Task: estimate the DFT (r2SCAN) result for the (110) surface of HfTaN (P4/nmm) (slab: large).
Answer: CO adsorption energy (r2SCAN) -3.15 eV

Task: estimate the DFT (r2SCAN) result for the (10-14) surface of TaNbC2 (R-3m).
Answer: CO adsorption energy (r2SCAN) -0.835 eV